Calculated properties

Within r²SCAN, SnRu2La2 in C2/c is found to have an average Bader volume of La of 22.6 Å3, an average Bader volume of Ru of 23.7 Å3 and an average Bader volume of Sn of 26.1 Å3. Ga3AlN4 in P-43m was studied in r²SCAN, where its wavenumber of the most intense Raman band equals 572 cm-1, its area percentage of the strongest Raman peak equals 74, its Raman scattering efficiency of the most intense mode equals 76 ×10⁻⁹ per cm per sr, its spectrally integrated Raman efficiency (all bands) equals 100 ×10⁻⁹ per cm per sr and its average electronic dielectric constant equals 5.12. Within r²SCAN+rVV10, Zn17.2Sn12.7Ga9In2O59.1 glass (remark: a learned potential made the glass) is found to have a harmonic phonon specific heat at 100 K of 0.193 J/(g K), a harmonic phonon specific heat at 150 K of 0.281 J/(g K), a harmonic phonon specific heat at 200 K of 0.348 J/(g K), a harmonic phonon specific heat at 250 K of 0.398 J/(g K), a harmonic phonon specific heat at room temperature of 0.435 J/(g K) and a harmonic phonon specific heat at 400 K of 0.481 J/(g K). Within r²SCAN, BaCm(CO3)2F in R-3m is found to have a Cm spin moment magnitude (with SOC) of 6.23 Bohr magnetons. Within r²SCAN, Ga2O3 in P63/mmc is found to have a computed E_g of 2.85 eV. Measurements on Ga2O3 (C2/m) find a band gap of 4.9 eV (bulk). CuGeAsS in R3m (on the lattice of CuGeAsSe) was studied in vdW-DF-cx, where its electronic DOS in a window of about ±0.2 eV centered on the Fermi energy equals 0.114 states/eV per atom. Within r²SCAN, Mo3WVNb in P21/m is found to have an average Bader volume of Nb of 15.5 Å3, an average Bader volume of V of 11.5 Å3, an average Bader volume of W of 17.2 Å3 and an average Bader volume of Mo of 16.6 Å3. ordered BaZr0.75Ti0.25O3 in P4/mmm was studied in r²SCAN, where its volume per atom equals 14.4 A^3/atom. Within r²SCAN, hexagonal diamond elemental silicon in P63/mmc is found to have an average Bader volume of Si of 20.2 Å3. a-Ti-Ba-Zr-Nb-O (cation ratio Ti:Ba:Zr:Nb = 47:21:18:14) was studied in r²SCAN with HSE06's shift (remark: a learned potential made the glass), where its computed Tauc bandgap E_g equals 4.36 eV and its n at 633 nm equals 2.161. Ni5Pt2Sb in Fmmm was studied in r²SCAN, where its DOS at the Fermi level equals 1.16 per eV per atom. Within r²SCAN, CaNa4Si2Se6 in C2 is found to have an elastic tensor component C11 of 60.8 GPa, an elastic tensor component C12 of 14.3 GPa, an elastic tensor component C13 of 16.9 GPa, an elastic tensor component C22 of 53.9 GPa, an elastic tensor component C23 of 12.5 GPa and an elastic tensor component C33 of 49.5 GPa.